Calculated properties

| Crystal | Space group | Method | Result |
|---|---|---|---|
| Zr₄CuP | P4/mcc | r2SCAN meta-GGA | cell volume V (Z = 2) 226.2 Å³ |
| TaNbO₅ | C2/m | PBE+U | unit cell volume (Z = 4) 395.4 Å³ |